Computed values

Al₆Pd₅ (Immm, #71)
functional: r²SCAN, Reuss's bound at 300 K
bulk modulus in the Reuss approximation at room temperature from the r2SCAN meta-GGA: 143.2 GPa